Calculations on ScPd6Sn (P4/mmm) with DFT-r2SCAN yield an ε′(633 nm) of -1.0 and an Im(ε) at 633 nm of 24.

Calculations on the N_Zn defect in chalcopyrite ZnSnN2 (I-42d, tetragonal) (Δμ from equilibrium with the host's decomposition products) with r2SCAN with HSE06 band edges yield an energy of formation for net charge +3 with the electron chemical potential at the VBM of 4.41 eV, an energy of formation for net charge +2 with the electron chemical potential at the VBM of 5.09 eV and an energy of formation for net charge -1 with the electron chemical potential at the VBM of 7.66 eV.